DFT results

Calculations on Ta5NbS8 (Pm) with DFT (PBEsol) yield a unit cell volume of 261.3 Å³ and a number of formula units Z of 1.